DFT results

According to DFT-r2SCAN, tetragonal Hf2Co2Ir2ZnAl (P-4m2, #115) has an energy above hull (E_hull) of 35 meV per atom, a cohesive energy (E_coh) of 5.89 eV/atom, a density of states at the Fermi energy of 0.25 per eV per atom, a γ_bare of 4.72 mJ/(mol K²), a mass per unit volume of 13.4 g cm⁻³ and a formation energy with SOC of -0.707 eV/atom.
At the r2SCAN+rVV10 level, K4Pu3ZrSe8 (R-3m) shows an energy above hull (E_hull) of 11 meV per atom, a cohesive energy (E_coh) of 4.42 eV/atom, a density of states at the Fermi energy of 0.55 per eV per atom, a γ_bare of 20.6 mJ/(mol K²), a mass per unit volume of 5.77 g cm⁻³ and a formation energy with SOC of -1.745 eV/atom.
According to DFT-r2SCAN, SrAg7Zn5 (Imm2) has an energy above hull (E_hull) of 9 meV per atom, a cohesive energy (E_coh) of 2.39 eV/atom, a density of states at the Fermi energy of 0.31 per eV per atom, a γ_bare of 9.5 mJ/(mol K²) and a mass per unit volume of 8.52 g cm⁻³.
At the r2SCAN+rVV10 level, monoclinic Ta2IrTe6 (C2/m, #12) shows an energy above hull (E_hull) of 87 meV per atom, a cohesive energy (E_coh) of 4.70 eV/atom, a density of states at the Fermi energy of 0.44 per eV per atom, a γ_bare of 9.36 mJ/(mol K²), a mass per unit volume of 9.14 g cm⁻³ and a formation energy with SOC of -0.335 eV/atom.
According to r2SCAN+rVV10, trigonal In2Te (P-3m1, #164) has an energy above hull (E_hull) of 24 meV per atom, a cohesive energy (E_coh) of 2.87 eV/atom, a density of states at the Fermi energy of 0.32 per eV per atom, a γ_bare of 2.25 mJ/(mol K²), a mass per unit volume of 6.56 g cm⁻³ and a formation energy with SOC of -0.263 eV/atom. In experiments on In2Te (phase not stated), the density is 6.47 g/cm³ and the formation enthalpy is -19 kcal/mol (298 K).
According to DFT-r2SCAN, monoclinic La2AgIn2 (C2/m, #12) has an energy above hull (E_hull) of 35 meV per atom, a cohesive energy (E_coh) of 3.66 eV/atom, a density of states at the Fermi energy of 0.76 per eV per atom, a γ_bare of 8.90 mJ/(mol K²) and a mass per unit volume of 7.02 g cm⁻³.
At the DFT-r2SCAN level, Au2Zn3Ga (Pmc21) shows an energy above hull (E_hull) of 50 meV per atom, a cohesive energy (E_coh) of 2.51 eV/atom, a density of states at the Fermi energy of 0.27 per eV per atom, a γ_bare of 3.78 mJ/(mol K²), a mass per unit volume of 11.16 g cm⁻³ and a formation energy with SOC of -0.169 eV/atom.
At the DFT-r2SCAN level, orthorhombic Ca3Ag6Ga5 (Pmmn, #59) shows an energy above hull (E_hull) of 38 meV per atom, a cohesive energy (E_coh) of 3.01 eV/atom, a density of states at the Fermi energy of 0.36 per eV per atom, a γ_bare of 11.9 mJ/(mol K²) and a mass per unit volume of 6.62 g cm⁻³.
According to DFT-r2SCAN, tetragonal YRh4Al8 (I4/mmm, #139) has an energy above hull (E_hull) of 89 meV per atom, a cohesive energy (E_coh) of 5.07 eV/atom, a density of states at the Fermi energy of 0.42 per eV per atom, a γ_bare of 12.9 mJ/(mol K²) and a mass per unit volume of 5.89 g cm⁻³.
At the DFT-r2SCAN level, tetragonal Mo2MnGaN (P4/mmm, #123) shows an energy above hull (E_hull) of 128 meV per atom, a cohesive energy (E_coh) of 4.68 eV/atom, a density of states at the Fermi energy of 0.52 per eV per atom, a γ_bare of 6.15 mJ/(mol K²) and a mass per unit volume of 8.41 g cm⁻³.
According to DFT-r2SCAN, tetragonal Sr2CuGa3Sn4 (P-4m2, #115) has an energy above hull (E_hull) of 98 meV per atom, a cohesive energy (E_coh) of 3.22 eV/atom, a density of states at the Fermi energy of 0.27 per eV per atom, a γ_bare of 6.3 mJ/(mol K²), a mass per unit volume of 6.07 g cm⁻³ and a formation energy with SOC of -0.318 eV/atom.
At the DFT-r2SCAN level, SrMg2Pd2 (I4/mmm) shows an energy above hull (E_hull) of 29 meV per atom, a cohesive energy (E_coh) of 3.26 eV/atom, a density of states at the Fermi energy of 0.34 per eV per atom, a γ_bare of 4.05 mJ/(mol K²) and a mass per unit volume of 5.25 g cm⁻³.
According to DFT-r2SCAN, TaCoSi (P21/m) has an energy above hull (E_hull) of 43 meV per atom, a cohesive energy (E_coh) of 6.42 eV/atom, a density of states at the Fermi energy of 0.33 per eV per atom, a γ_bare of 2.31 mJ/(mol K²), a mass per unit volume of 11.34 g cm⁻³ and a formation energy with SOC of -0.634 eV/atom.
At the DFT-r2SCAN level, orthorhombic Sr4TiOsO8 (Cmmm, #65) shows an energy above hull (E_hull) of 18 meV per atom, a cohesive energy (E_coh) of 5.87 eV/atom, a density of states at the Fermi energy of 0.23 per eV per atom, a γ_bare of 7.7 mJ/(mol K²), a mass per unit volume of 6.17 g cm⁻³ and a formation energy with SOC of -2.828 eV/atom.
According to DFT-r2SCAN, orthorhombic Ti3Pd4In (Pmma, #51) has an energy above hull (E_hull) of 38 meV per atom, a cohesive energy (E_coh) of 4.66 eV/atom, a density of states at the Fermi energy of 0.66 per eV per atom, a γ_bare of 12.40 mJ/(mol K²) and a mass per unit volume of 8.87 g cm⁻³.
According to DFT-r2SCAN, cubic V6FeAl (Pm-3, #200) has an energy above hull (E_hull) of 49 meV per atom, a cohesive energy (E_coh) of 4.67 eV/atom, a density of states at the Fermi energy of 0.62 per eV per atom, a γ_bare of 11.60 mJ/(mol K²) and a mass per unit volume of 6.17 g cm⁻³.
According to DFT-r2SCAN, Ta11Nb4B20 (Immm) has an energy above hull (E_hull) of 0.0 meV per atom, a cohesive energy (E_coh) of 7.61 eV/atom, a density of states at the Fermi energy of 0.25 per eV per atom, a γ_bare of 21.0 mJ/(mol K²), a mass per unit volume of 11.82 g cm⁻³ and a formation energy with SOC of -0.841 eV/atom.
According to DFT-r2SCAN, YFe2Al3 (Cmcm) has an energy above hull (E_hull) of 95 meV per atom, a cohesive energy (E_coh) of 4.35 eV/atom, a density of states at the Fermi energy of 0.37 per eV per atom, a γ_bare of 5.16 mJ/(mol K²) and a mass per unit volume of 4.66 g cm⁻³.
According to DFT-r2SCAN, cubic Hf6Al2N (Fm-3m, #225) has an energy above hull (E_hull) of 108 meV per atom, a cohesive energy (E_coh) of 6.17 eV/atom, a density of states at the Fermi energy of 0.90 per eV per atom, a γ_bare of 19.17 mJ/(mol K²), a mass per unit volume of 11.33 g cm⁻³ and a formation energy with SOC of -0.597 eV/atom.
At the DFT-r2SCAN level, orthorhombic LaHfCo6B4 (Pmmm, #47) shows an energy above hull (E_hull) of 85 meV per atom, a cohesive energy (E_coh) of 5.65 eV/atom, a density of states at the Fermi energy of 0.21 per eV per atom, a γ_bare of 6.0 mJ/(mol K²), a mass per unit volume of 9.18 g cm⁻³ and a formation energy with SOC of -0.365 eV/atom.
According to r2SCAN+rVV10, monoclinic NaVTe2 (C2/m, #12) has an energy above hull (E_hull) of 0.0 meV per atom, a cohesive energy (E_coh) of 3.55 eV/atom, a density of states at the Fermi energy of 0.25 per eV per atom, a γ_bare of 2.36 mJ/(mol K²), a mass per unit volume of 5.28 g cm⁻³ and a formation energy with SOC of -0.778 eV/atom.
According to DFT-r2SCAN, tetragonal CrNi14Zn (P4/mmm, #123) has an energy above hull (E_hull) of 20 meV per atom, a cohesive energy (E_coh) of 4.39 eV/atom, a density of states at the Fermi energy of 0.97 per eV per atom, a γ_bare of 36.5 mJ/(mol K²) and a mass per unit volume of 9.04 g cm⁻³.
According to DFT-r2SCAN, trigonal LaSc3Cu8 (P3m1, #156) has an energy above hull (E_hull) of 54 meV per atom, a cohesive energy (E_coh) of 4.11 eV/atom, a density of states at the Fermi energy of 0.66 per eV per atom, a γ_bare of 18.6 mJ/(mol K²) and a mass per unit volume of 6.92 g cm⁻³.
According to DFT-r2SCAN, monoclinic La4RhSb (C2/c, #15) has an energy above hull (E_hull) of 102 meV per atom, a cohesive energy (E_coh) of 4.71 eV/atom, a density of states at the Fermi energy of 0.72 per eV per atom, a γ_bare of 10.14 mJ/(mol K²), a mass per unit volume of 6.98 g cm⁻³ and a formation energy with SOC of -0.755 eV/atom.